First-principles data

According to r²SCAN+rVV10, Sb3Se4 in C2/m has a magnetic moment of 0.0 μB per atom.